Computed values

We ran phonons alone in r²SCAN, at 300 K on Li8Cd3 (R-3m) and found that its electron λ_mfp (300 K, r2SCAN, any SOC correction applied) is 6.1 nm and its ρph(300 K) from r2SCAN with any SOC correction is 20.00 uOhm cm. We ran phonons alone in r²SCAN, at 300 K on Ni4Si (I4/m) and found that its electron λ_mfp (300 K, r2SCAN, any SOC correction applied) is 8.7 nm and its ρph(300 K) from r2SCAN with any SOC correction is 10.28 uOhm cm. When Ir5Pt (P4/mmm) is calculated with the Boltzmann equation for a metal (on r²SCAN's electron-phonon coupling, with PBEsol's spin-orbit correction), the electron λ_mfp (300 K, r2SCAN, any SOC correction applied) is 5.5 nm, the ρph(300 K) from r2SCAN with any SOC correction is 10.11 uOhm cm, the r2SCAN resistivity of a square wire of width 8 nm at room temperature, including any spin-orbit correction is 13.1 uOhm cm, the Drude transport lifetime τtr at room temperature is 8.4 fs, the resistivity along the most resistive direction divided by that along the least resistive (r²SCAN, any spin-orbit correction included) is 1.41 and the lowest principal value of ρe-ph at room temperature from r2SCAN with any correction for spin-orbit interaction is 9.13 uOhm cm.